We ran r2SCAN+rVV10 on ZrS2I2 in P-1, triclinic and found that its intralayer electron effective mass is 3.7 m0, its conduction-band density-of-states effective mass is 5.1 m0, its electron effective density of states (Nc) at 300 K is 2.9e+20 cm⁻³, its energy offset of the second conduction band from the first is 0.98 eV, its effective mass (holes) is 1.9 m0 and its in-plane effective mass of holes is 2.4 m0.

When MnHClF2 in P21/m, monoclinic is calculated with r2SCAN+U+rVV10, the intralayer electron effective mass is 0.50 m0, the conduction-band density-of-states effective mass is 0.49 m0, the electron effective density of states (Nc) at 300 K is 8.7e+18 cm⁻³, the CB1–CB2 separation within the CBM spin channel is 0.26 eV, the effective mass (holes) is 6.3 m0 and the in-plane effective mass of holes is 4.8 m0.

When Mg(H2PO4)2·2H2O in P21/c, monoclinic is calculated with r2SCAN+rVV10, the intralayer electron effective mass is 0.50 m0, the conduction-band density-of-states effective mass is 0.50 m0, the electron effective density of states (Nc) at 300 K is 8.8e+18 cm⁻³, the energy offset of the second conduction band from the first is 1.48 eV, the effective mass (holes) is 16 m0 and the in-plane effective mass of holes is 16 m0.

We ran r2SCAN+U+rVV10 on TiCl2F in Immm, orthorhombic and found that its intralayer electron effective mass is 1.5 m0, its conduction-band density-of-states effective mass is 4.8 m0, its electron effective density of states (Nc) at 300 K is 2.6e+20 cm⁻³, its CB1–CB2 separation within the CBM spin channel is 0.17 eV, its effective mass (holes) is 3.5 m0 and its in-plane effective mass of holes is 2.6 m0.

When PdAu2F6 in P-1, triclinic is calculated with r2SCAN+rVV10, the intralayer electron effective mass is 1.2 m0, the conduction-band density-of-states effective mass is 4.2 m0, the electron effective density of states (Nc) at 300 K is 2.2e+20 cm⁻³, the energy offset of the second conduction band from the first is 1.28 eV, the effective mass (holes) is 7.4 m0 and the in-plane effective mass of holes is 7.2 m0.